DFT results

Q: What does PBEsol+DMFT give for Fe1 Mn1 [P3̄m1]?
A: The Sommerfeld coefficient is 9.532 mJ/(mol K²).

Q: What does PBEsol+DMFT give for Ga1 Mn1 Si1 [I4/mmm]?
A: The Sommerfeld coefficient is 6.051 mJ/(mol K²).

Task: estimate the PBEsol+DMFT result for Ni3 Rh1 [Pm3̄m].
Answer: Sommerfeld coefficient 30.624 mJ/(mol K²)

Task: estimate the PBEsol+DMFT result for In1 Pd2 Pt3 [Fddd].
Answer: Sommerfeld coefficient 8.748 mJ/(mol K²)

Task: estimate the PBEsol+DMFT result for Rh3 Te4 [R3̄m].
Answer: Sommerfeld coefficient 14.714 mJ/(mol K²)

Task: estimate the PBEsol+DMFT result for Fe1 Re1 [C2/m].
Answer: Sommerfeld coefficient 6.644 mJ/(mol K²)

Q: What does PBEsol+DMFT give for Co2 K1 Se2 [I4/mmm]?
A: The Sommerfeld coefficient is 38.355 mJ/(mol K²).

Task: estimate the PBEsol+DMFT result for Al3 Ir1 Rh2 [Cmmm].
Answer: Sommerfeld coefficient 4.476 mJ/(mol K²)